Computed values

According to r2SCAN shifted to the HSE06 gap, trigonal PbAcTaO6 in #163 has an onset of direct absorption at 1 per μm of 3.69 eV, a computed onset above band gap of 0.18 eV, an onset of direct absorption at 10 per μm of 4.25 eV, a direct absorption at 589 nm of 0.00 per μm and an efficiency of an ideal solar cell 0.5 μm thick by direct absorption of 0.7 %.
According to r2SCAN shifted to the HSE06 gap, orthorhombic Ac2InSbO7 in #74 has an onset of direct absorption at 1 per μm of 3.92 eV, a computed onset above band gap of 0.51 eV, an onset of direct absorption at 10 per μm of 4.94 eV, a direct absorption at 589 nm of 0.00 per μm and an efficiency of an ideal solar cell 0.5 μm thick by direct absorption of 0.2 %.
According to r2SCAN shifted to the HSE06 gap, GdY3(PO4)4 in Cm has an onset of direct absorption at 1 per μm of 8.05 eV, a computed onset above band gap of 0.23 eV, an onset of direct absorption at 10 per μm of 9.54 eV, a direct absorption at 589 nm of 0.00 per μm and an efficiency of an ideal solar cell 0.5 μm thick by direct absorption of 0.0 %.
According to r2SCAN+rVV10 shifted to the HSE06 gap, rhombohedral RbLiGa2Cl8 in #148 has an onset of direct absorption at 1 per μm of 6.10 eV, a computed onset above band gap of 0.01 eV, an onset of direct absorption at 10 per μm of 6.46 eV, a direct absorption at 589 nm of 0.00 per μm and an efficiency of an ideal solar cell 0.5 μm thick by direct absorption of 0.0 %.
According to r2SCAN shifted to the HSE06 gap + SOC, rhombohedral K2PbBeBr6 in #146 has an onset of direct absorption at 1 per μm of 4.25 eV, a computed onset above band gap of 0.10 eV, an onset of direct absorption at 10 per μm of 4.25 eV, a direct absorption at 589 nm of 0.00 per μm and an efficiency of an ideal solar cell 0.5 μm thick by direct absorption of 0.0 %.
According to r2SCAN+rVV10 shifted to the HSE06 gap, C5H6ClNO5 in P-1 has an onset of direct absorption at 1 per μm of 4.14 eV, a computed onset above band gap of 0.12 eV, an onset of direct absorption at 10 per μm of 4.16 eV, a direct absorption at 589 nm of 0.00 per μm and an efficiency of an ideal solar cell 0.5 μm thick by direct absorption of 0.0 %.
According to r2SCAN+rVV10 shifted to the HSE06 gap, Cs2BaThS4 in P2/m has an onset of direct absorption at 1 per μm of 3.49 eV, a computed onset above band gap of 0.48 eV, an onset of direct absorption at 10 per μm of 3.85 eV, a direct absorption at 589 nm of 0.00 per μm and an efficiency of an ideal solar cell 0.5 μm thick by direct absorption of 1.8 %.
According to r2SCAN+U shifted to the HSE06 gap, tetragonal CrHfNbO6 in #102 has an onset of direct absorption at 1 per μm of 4.09 eV, a computed onset above band gap of 0.41 eV, an onset of direct absorption at 10 per μm of 4.52 eV, a direct absorption at 589 nm of 0.00 per μm and an efficiency of an ideal solar cell 0.5 μm thick by direct absorption of 0.0 %.